Computed values

Within r2SCAN+U, Ag5Mn2Cl12 [C2/m] is found to have a cell volume (Z = 2) of 900.2 Å³.